When monoclinic zirconium tin selenide (Zr<sub>3</sub>Sn<sub>2</sub>Se<sub>8</sub>) (C2/m, #12) is calculated with r²SCAN+rVV10, the B/G is 2.69, the longitudinal wave velocity is 3.40 km/s, the transverse elastic wave velocity v<sub>t</sub> is 1.69 km/s, the average speed of sound is 1.90 km/s, the Debye temperature (Θ<sub>D</sub>) is 187 K and the minimum lattice thermal conductivity κ<sub>min</sub> is 0.41 W/m·K.

We ran r²SCAN on orthorhombic Ag-Zn-In compound Ag<sub>6</sub>Zn<sub>6</sub>In (Immm, #71) (remark: metallic, and in good metals electrons carry most of the heat) and found that its B/G is 3.06, its longitudinal wave velocity is 3.85 km/s, its transverse elastic wave velocity v<sub>t</sub> is 1.84 km/s, its average speed of sound is 2.07 km/s, its Debye temperature (Θ<sub>D</sub>) is 242 K and its minimum lattice thermal conductivity κ<sub>min</sub> is 0.65 W/m·K.

We ran r²SCAN on orthorhombic tantalum boride (Ta<sub>8</sub>B<sub>11</sub>) (Imm2, #44) (remark: metallic, and in good metals electrons carry most of the heat) and found that its B/G is 1.32, its longitudinal wave velocity is 6.79 km/s, its transverse elastic wave velocity v<sub>t</sub> is 4.16 km/s, its average speed of sound is 4.60 km/s, its Debye temperature (Θ<sub>D</sub>) is 628 K and its minimum lattice thermal conductivity κ<sub>min</sub> is 1.8 W/m·K.

We ran r²SCAN on orthorhombic niobium vanadium oxide (NbVO<sub>5</sub>) (Pnma, #62) and found that its B/G is 2.66, its longitudinal wave velocity is 7.31 km/s, its transverse elastic wave velocity v<sub>t</sub> is 3.66 km/s, its average speed of sound is 4.10 km/s, its Debye temperature (Θ<sub>D</sub>) is 480 K and its minimum lattice thermal conductivity κ<sub>min</sub> is 1.3 W/m·K.

We ran r²SCAN+rVV10 on TlSe-type In<sub>0.5</sub>Ga<sub>0.5</sub>Te (I4/mcm, #140) and found that its B/G is 1.52, its longitudinal wave velocity is 2.79 km/s, its transverse elastic wave velocity v<sub>t</sub> is 1.65 km/s, its average speed of sound is 1.83 km/s, its Debye temperature (Θ<sub>D</sub>) is 176 K and its minimum lattice thermal conductivity κ<sub>min</sub> is 0.35 W/m·K.

When monoclinic Pr<sub>5</sub>As<sub>2</sub>O<sub>10</sub>Cl (C2/m, #12) is calculated with r²SCAN, the B/G is 2.49, the longitudinal wave velocity is 5.02 km/s, the transverse elastic wave velocity v<sub>t</sub> is 2.57 km/s, the average speed of sound is 2.88 km/s, the Debye temperature (Θ<sub>D</sub>) is 337 K and the minimum lattice thermal conductivity κ<sub>min</sub> is 0.87 W/m·K.

When tetragonal Al<sub>2</sub>Ir<sub>2</sub>NiFeHf<sub>2</sub> (P-4m2, #115) is calculated with r²SCAN (remark: metallic, and in good metals electrons carry most of the heat), the B/G is 2.67, the longitudinal wave velocity is 4.75 km/s, the transverse elastic wave velocity v<sub>t</sub> is 2.38 km/s, the average speed of sound is 2.67 km/s, the Debye temperature (Θ<sub>D</sub>) is 324 K and the minimum lattice thermal conductivity κ<sub>min</sub> is 0.88 W/m·K.

We ran r²SCAN on tetragonal copper titanium niobium sulfide (Cu<sub>6</sub>TiNbS<sub>8</sub>) (P-4m2, #115) (remark: metallic, and in good metals electrons carry most of the heat) and found that its B/G is 1.68, its longitudinal wave velocity is 4.33 km/s, its transverse elastic wave velocity v<sub>t</sub> is 2.49 km/s, its average speed of sound is 2.77 km/s, its Debye temperature (Θ<sub>D</sub>) is 301 K and its minimum lattice thermal conductivity κ<sub>min</sub> is 0.69 W/m·K.

When orthorhombic Ba<sub>3</sub>SiS<sub>5</sub> (Pnma, #62) is calculated with r²SCAN+rVV10, the B/G is 1.85, the longitudinal wave velocity is 4.38 km/s, the transverse elastic wave velocity v<sub>t</sub> is 2.45 km/s, the average speed of sound is 2.73 km/s, the Debye temperature (Θ<sub>D</sub>) is 271 K and the minimum lattice thermal conductivity κ<sub>min</sub> is 0.58 W/m·K.

We ran r²SCAN on CaMgPdGa2 (Imm2) (remark: metallic, and in good metals electrons carry most of the heat) and found that its B/G is 3.24, its longitudinal wave velocity is 4.28 km/s, its transverse elastic wave velocity v<sub>t</sub> is 2.00 km/s, its average speed of sound is 2.25 km/s, its Debye temperature (Θ<sub>D</sub>) is 246 K and its minimum lattice thermal conductivity κ<sub>min</sub> is 0.62 W/m·K.

When SnC2O4 (C2/c) is calculated with r²SCAN+rVV10, the B/G is 2.14, the longitudinal wave velocity is 3.02 km/s, the transverse elastic wave velocity v<sub>t</sub> is 1.62 km/s, the average speed of sound is 1.81 km/s, the Debye temperature (Θ<sub>D</sub>) is 227 K and the minimum lattice thermal conductivity κ<sub>min</sub> is 0.62 W/m·K.

When tetragonal nickel cobalt chromium oxide (NiCoCrO<sub>4</sub>) (P4<sub>1</sub>22, #91) is calculated with r²SCAN+U, the B/G is 3.69, the longitudinal wave velocity is 7.14 km/s, the transverse elastic wave velocity v<sub>t</sub> is 3.18 km/s, the average speed of sound is 3.59 km/s, the Debye temperature (Θ<sub>D</sub>) is 495 K and the minimum lattice thermal conductivity κ<sub>min</sub> is 1.6 W/m·K.

When tetragonal Bi<sub>2</sub>LaO<sub>4</sub>I (P4/mmm, #123) is calculated with r²SCAN, the B/G is 1.88, the longitudinal wave velocity is 3.79 km/s, the transverse elastic wave velocity v<sub>t</sub> is 2.11 km/s, the average speed of sound is 2.35 km/s, the Debye temperature (Θ<sub>D</sub>) is 259 K and the minimum lattice thermal conductivity κ<sub>min</sub> is 0.61 W/m·K.

We ran r²SCAN on Ba2AgGa7 (P-4m2) (remark: metallic, and in good metals electrons carry most of the heat) and found that its B/G is 1.75, its longitudinal wave velocity is 3.85 km/s, its transverse elastic wave velocity v<sub>t</sub> is 2.19 km/s, its average speed of sound is 2.44 km/s, its Debye temperature (Θ<sub>D</sub>) is 257 K and its minimum lattice thermal conductivity κ<sub>min</sub> is 0.57 W/m·K.

We ran r²SCAN on NiRuGa2 (Fm-3m) (remark: metallic, and in good metals electrons carry most of the heat) and found that its B/G is 3.07, its longitudinal wave velocity is 5.44 km/s, its transverse elastic wave velocity v<sub>t</sub> is 2.59 km/s, its average speed of sound is 2.91 km/s, its Debye temperature (Θ<sub>D</sub>) is 371 K and its minimum lattice thermal conductivity κ<sub>min</sub> is 1.1 W/m·K.

When orthorhombic calcium vanadium antimonide (CaV<sub>3</sub>Sb<sub>4</sub>) (Fmmm, #69) is calculated with r²SCAN (remark: metallic, and in good metals electrons carry most of the heat), the B/G is 1.21, the longitudinal wave velocity is 4.23 km/s, the transverse elastic wave velocity v<sub>t</sub> is 2.65 km/s, the average speed of sound is 2.92 km/s, the Debye temperature (Θ<sub>D</sub>) is 312 K and the minimum lattice thermal conductivity κ<sub>min</sub> is 0.68 W/m·K.

When trigonal Hf-Co-Cu-Al compound Hf<sub>2</sub>Co<sub>3</sub>CuAl<sub>2</sub> (P3m1, #156) is calculated with r²SCAN (remark: metallic, and in good metals electrons carry most of the heat), the B/G is 1.81, the longitudinal wave velocity is 5.17 km/s, the transverse elastic wave velocity v<sub>t</sub> is 2.92 km/s, the average speed of sound is 3.25 km/s, the Debye temperature (Θ<sub>D</sub>) is 395 K and the minimum lattice thermal conductivity κ<sub>min</sub> is 1.0 W/m·K.

We ran r²SCAN on ScHf3N2 (P-3m1) (remark: metallic, and in good metals electrons carry most of the heat) and found that its B/G is 2.08, its longitudinal wave velocity is 4.91 km/s, its transverse elastic wave velocity v<sub>t</sub> is 2.66 km/s, its average speed of sound is 2.97 km/s, its Debye temperature (Θ<sub>D</sub>) is 353 K and its minimum lattice thermal conductivity κ<sub>min</sub> is 0.91 W/m·K.

We ran r²SCAN on rhombohedral Sr-Mg-Zn compound Sr<sub>2</sub>Mg<sub>15</sub>Zn<sub>2</sub> (R-3m, #166) (remark: metallic, and in good metals electrons carry most of the heat) and found that its B/G is 1.63, its longitudinal wave velocity is 5.18 km/s, its transverse elastic wave velocity v<sub>t</sub> is 3.01 km/s, its average speed of sound is 3.34 km/s, its Debye temperature (Θ<sub>D</sub>) is 341 K and its minimum lattice thermal conductivity κ<sub>min</sub> is 0.73 W/m·K.

We ran r²SCAN on orthorhombic Ca-Ni-Rh compound Ca<sub>2</sub>NiRh<sub>2</sub> (Immm, #71) (remark: metallic, and in good metals electrons carry most of the heat) and found that its B/G is 2.49, its longitudinal wave velocity is 4.85 km/s, its transverse elastic wave velocity v<sub>t</sub> is 2.48 km/s, its average speed of sound is 2.78 km/s, its Debye temperature (Θ<sub>D</sub>) is 308 K and its minimum lattice thermal conductivity κ<sub>min</sub> is 0.76 W/m·K.

We ran r²SCAN on Co3AuSi6 (R-3m) (remark: metallic, and in good metals electrons carry most of the heat) and found that its B/G is 3.52, its longitudinal wave velocity is 5.86 km/s, its transverse elastic wave velocity v<sub>t</sub> is 2.66 km/s, its average speed of sound is 3.00 km/s, its Debye temperature (Θ<sub>D</sub>) is 376 K and its minimum lattice thermal conductivity κ<sub>min</sub> is 1.1 W/m·K.

We ran r²SCAN on Pd6As (P4/mmm) (remark: metallic, and in good metals electrons carry most of the heat) and found that its B/G is 3.32, its longitudinal wave velocity is 4.67 km/s, its transverse elastic wave velocity v<sub>t</sub> is 2.17 km/s, its average speed of sound is 2.44 km/s, its Debye temperature (Θ<sub>D</sub>) is 290 K and its minimum lattice thermal conductivity κ<sub>min</sub> is 0.80 W/m·K.

We ran r²SCAN on tetragonal lanthanum iridium silver carbide (La<sub>2</sub>IrAgC) (P4/mmm, #123) (remark: metallic, and in good metals electrons carry most of the heat) and found that its B/G is 2.32, its longitudinal wave velocity is 4.29 km/s, its transverse elastic wave velocity v<sub>t</sub> is 2.24 km/s, its average speed of sound is 2.51 km/s, its Debye temperature (Θ<sub>D</sub>) is 265 K and its minimum lattice thermal conductivity κ<sub>min</sub> is 0.61 W/m·K.

We ran r²SCAN on Y2Mg3In3 (Pmmm) (remark: metallic, and in good metals electrons carry most of the heat) and found that its B/G is 1.46, its longitudinal wave velocity is 4.54 km/s, its transverse elastic wave velocity v<sub>t</sub> is 2.71 km/s, its average speed of sound is 3.00 km/s, its Debye temperature (Θ<sub>D</sub>) is 309 K and its minimum lattice thermal conductivity κ<sub>min</sub> is 0.66 W/m·K.

We ran r²SCAN on Ta6VMo5 (Immm) (remark: metallic, and in good metals electrons carry most of the heat) and found that its B/G is 2.63, its longitudinal wave velocity is 5.03 km/s, its transverse elastic wave velocity v<sub>t</sub> is 2.53 km/s, its average speed of sound is 2.84 km/s, its Debye temperature (Θ<sub>D</sub>) is 331 K and its minimum lattice thermal conductivity κ<sub>min</sub> is 0.86 W/m·K.

When GaAlBi2 (R3m) is calculated with r²SCAN+rVV10 (remark: metallic, and in good metals electrons carry most of the heat), the B/G is 1.80, the longitudinal wave velocity is 3.44 km/s, the transverse elastic wave velocity v<sub>t</sub> is 1.94 km/s, the average speed of sound is 2.16 km/s, the Debye temperature (Θ<sub>D</sub>) is 203 K and the minimum lattice thermal conductivity κ<sub>min</sub> is 0.41 W/m·K.

When orthorhombic Sr-Mg-Rh compound Sr<sub>3</sub>MgRh<sub>3</sub> (Cmcm, #63) is calculated with r²SCAN (remark: metallic, and in good metals electrons carry most of the heat), the B/G is 2.18, the longitudinal wave velocity is 3.87 km/s, the transverse elastic wave velocity v<sub>t</sub> is 2.06 km/s, the average speed of sound is 2.31 km/s, the Debye temperature (Θ<sub>D</sub>) is 236 K and the minimum lattice thermal conductivity κ<sub>min</sub> is 0.53 W/m·K.

When tetragonal Sc-Zr-Al compound Sc<sub>4</sub>ZrAl<sub>5</sub> (P4/mmm, #123) is calculated with r²SCAN (remark: metallic, and in good metals electrons carry most of the heat), the B/G is 2.49, the longitudinal wave velocity is 6.14 km/s, the transverse elastic wave velocity v<sub>t</sub> is 3.14 km/s, the average speed of sound is 3.52 km/s, the Debye temperature (Θ<sub>D</sub>) is 391 K and the minimum lattice thermal conductivity κ<sub>min</sub> is 0.97 W/m·K.

We ran r²SCAN on W2CrRh9 (P4/mmm) (remark: metallic, and in good metals electrons carry most of the heat) and found that its B/G is 1.67, its longitudinal wave velocity is 6.06 km/s, its transverse elastic wave velocity v<sub>t</sub> is 3.50 km/s, its average speed of sound is 3.88 km/s, its Debye temperature (Θ<sub>D</sub>) is 480 K and its minimum lattice thermal conductivity κ<sub>min</sub> is 1.3 W/m·K.

We ran r²SCAN on cubic Ta-V-W-Ru compound TaVWRu (F-43m, #216) (remark: metallic, and in good metals electrons carry most of the heat) and found that its B/G is 2.14, its longitudinal wave velocity is 5.49 km/s, its transverse elastic wave velocity v<sub>t</sub> is 2.94 km/s, its average speed of sound is 3.29 km/s, its Debye temperature (Θ<sub>D</sub>) is 396 K and its minimum lattice thermal conductivity κ<sub>min</sub> is 1.0 W/m·K.

We ran r²SCAN on hexagonal Ba-Pd-Al compound BaPd<sub>3</sub>Al<sub>2</sub> (P6/mmm, #191) (remark: metallic, and in good metals electrons carry most of the heat) and found that its B/G is 2.32, its longitudinal wave velocity is 4.59 km/s, its transverse elastic wave velocity v<sub>t</sub> is 2.40 km/s, its average speed of sound is 2.68 km/s, its Debye temperature (Θ<sub>D</sub>) is 298 K and its minimum lattice thermal conductivity κ<sub>min</sub> is 0.73 W/m·K.

When hexagonal yttrium bismuth arsenide (Y<sub>4</sub>BiAs<sub>3</sub>) (P6<sub>3</sub>/mmc, #194) is calculated with r²SCAN+rVV10 (remark: metallic, and in good metals electrons carry most of the heat), the B/G is 1.56, the longitudinal wave velocity is 4.77 km/s, the transverse elastic wave velocity v<sub>t</sub> is 2.80 km/s, the average speed of sound is 3.11 km/s, the Debye temperature (Θ<sub>D</sub>) is 312 K and the minimum lattice thermal conductivity κ<sub>min</sub> is 0.66 W/m·K.